TlCoCl4 [#1] / r2SCAN+U / cell volume V (Z = 1): 169.9 Å³